We ran r2SCAN + SOC on C15H9NO4S in P-1 and found that its valence-band spin splitting is 0.00 meV, its k-linear spin-splitting coefficient of the valence band is 0.00 eV Å, its energy separation of the spin-split conduction bands is 0.00 meV and its linear spin-splitting coefficient of the conduction band is 0.00 eV Å.
When cubic ZnTe(110)/rhombohedral GeTe(11-20) is calculated with r2SCAN+rVV10 with HSE06 band edges, the CBO (ZnTe − GeTe) is 0.71 eV.
When Ti5NbN6 in C2/m is calculated with r2SCAN meta-GGA, the light transmittance τ_v of a 10 nm layer is 63 %, the width of the hyperbolic region is 0.00 eV and the mean imaginary part of the interband dielectric function from 800 to 2500 nm is 22.
When Y3O2N in Pnma is calculated with r2SCAN meta-GGA, the occupation n_4d per Y atom is 1.7, the yttrium 4d band centre (filled states only, Fermi level at zero) is -4.07 eV, the occupation n_2p per O atom is 4.9, the oxygen 2p band centre (filled states only, Fermi level at zero) is -6.66 eV, the occupation n_2p per N atom is 4.1 and the nitrogen 2p band centre (filled states only, Fermi level at zero) is -4.34 eV.
We ran r2SCAN meta-GGA on RhAl3 in C2/c and found that its electron-phonon coupling constant λ is 0.469 and its electronic mean free path ℓ at 300 K is 6.571 nm.
We ran r2SCAN with HSE06 band edges on a Cl_F center in alpha-aluminium fluoride in R-3c and found that its zero-phonon line for electron capture in charge state +1 is 8.08 eV, its reorganisation energy λ for electron capture by a centre of charge +1 is 1.77 eV, its avg. phonon energy (e⁻ capture at q = +1) is 62 meV, its lower limit of the Huang-Rhys parameter for electron capture at q = +1 is 28.4, its classical CC-diagram barrier to nonradiative electron trapping by a defect of charge +1 is 5.63 eV and its PL band maximum ħω_max for radiative capture of a CBM electron in charge state +1 is 6.31 eV.
We ran r2SCAN meta-GGA on TiPd5Pt6 in Immm and found that its Pd–Pt nearest-neighbor distance is 2.72 Å, its Ti–Pt nearest-neighbor distance is 2.72 Å and its first-neighbor distance r(Pd–Pd) is 2.74 Å.
We ran r2SCAN meta-GGA on NaBaN in P213 and found that its density is 4.43 g/cm3, its decomposition energy (negative if stable) is 201 meV per atom and its cohesive energy of the solid is 2.87 eV atom⁻¹.